S4SeSn5 (R-3m)
functional: N12
volume of the conventional unit cell (hexagonal axes): 734.8 Å³
number of formula units Z: 3

AlN4Sc3 (R-3m)
functional: PBE
volume of the unit cell (hexagonal axes): 258.4 Å³
number of formula units Z: 3

fluorite-type F2Sr
functional: r2SCAN
cell volume V: 194.2 Å³
number of formula units Z: 4

Ag2Fe2Se3Te (C2)
functional: r2SCAN
volume of the unit cell: 404.6 Å³
number of atoms in the cell: 16

Ac2Cu2O2SSe (Imma)
functional: MACE-MPA-0 (machine-learned potential)
unit cell volume: 619.5 Å³
number of formula units Z: 4

Al3C7Hf4Si (P3m1)
functional: r2SCAN
unit cell volume (Z = 1): 176.5 Å³

NiGaTe (R-3m)
functional: r2SCAN+rVV10
cell volume V (hexagonal axes, Z = 6): 345.1 Å³

RuO2 (Pa-3)
functional: PET-MAD-S 1.6 (machine-learned potential)
unit cell volume: 113.3 Å³
number of formula units Z: 4

Ag3CsSe2 (P-3m1)
functional: HSE06
cell volume V: 216.7 Å³
number of atoms in the cell: 6

Cs2Ge5La4Se7Th2 (P1)
functional: r2SCAN
cell volume (Z = 1): 650.0 Å³
volume per atom: 32.50 Å³

AuLiO4Sr2 (P4/mmm)
functional: vdW-DF2
cell volume V (Z = 1): 120.4 Å³
volume per atom: 15.06 Å³

AuMnSi (F-43m)
functional: PBE
cell volume: 215.8 Å³
number of formula units Z: 4
volume per atom: 17.99 Å³

AlCaMg (Amm2)
functional: r2SCAN
unit cell volume (24 atoms): 583.4 Å³

C6H12Cl2HgN4S3 (P-1)
functional: r2SCAN+D3(BJ)
unit-cell volume (56 atoms): 664.2 Å³
volume per atom: 11.86 Å³

BaO6SeSrZn (F-43m)
functional: sX-LDA
unit-cell volume: 456.2 Å³
number of formula units Z: 4

Lu2S3 (R-3m)
functional: rev-vdW-DF2
volume of the conventional unit cell (hexagonal axes, Z = 3): 354.3 Å³

Ga2S3Se (P1)
functional: PBEsol
unit cell volume: 129.9 Å³
number of atoms in the cell: 6

Ge2H4Mg3O9 (P31m)
functional: r2SCAN+rVV10
unit-cell volume (Z = 1): 186.8 Å³
volume per atom: 10.38 Å³

Cl6K2Sn (P-3m1)
functional: r2SCAN+rVV10
unit-cell volume: 240.8 Å³
number of atoms in the cell: 9
volume per atom: 26.75 Å³

CuMgZnAlS4 (I-4)
functional: PBEsol
unit cell volume (Z = 2): 310.5 Å³

CoS (F-43m)
functional: r2SCAN
volume of the unit cell (8 atoms): 141.8 Å³

AgTa8 (I4/mmm)
functional: r2SCAN
unit-cell volume (Z = 2): 323.1 Å³

Ba2CuNiO4 (C2/m)
functional: r2SCAN+rVV10
unit cell volume: 250.3 Å³
number of atoms in the cell: 16

AuInTe2 (Ibam)
functional: PBEsol
volume of the unit cell: 484.5 Å³
number of formula units Z: 4

Cr3F10HLi13Mn2Si10 (P4mm)
functional: r2SCAN
volume of the unit cell: 393.1 Å³
number of atoms in the cell: 39

Cl6K2SnSr (P4/mmm)
functional: MACE-MPA-0 (machine-learned potential)
unit-cell volume (Z = 1): 357.6 Å³

Ba2In7Sn (P-4m2)
functional: PET-MAD-S 1.6 (machine-learned potential)
unit cell volume: 304.5 Å³
number of atoms in the cell: 10
volume per atom: 30.45 Å³

Ge5Si (Imm2)
functional: GFN1-xTB (tight binding)
unit cell volume: 287.2 Å³
number of atoms in the cell: 12

CHf2In MAX phase (P63/mmc)
functional: r2SCAN0
conventional cell volume: 140.1 Å³
number of atoms in the cell: 8

PbSe2Sn3Te2 (I4/mmm)
functional: LDA
volume of the conventional unit cell (16 atoms): 453.6 Å³

Cu3LuNi4O12 (Im-3)
functional: r2SCAN
cell volume (40 atoms): 361.2 Å³
volume per atom: 9.030 Å³

ScAlN2 (P3m1)
functional: PET-OMat-S (machine-learned potential)
volume of the conventional unit cell (4 atoms): 50.38 Å³
volume per atom: 12.59 Å³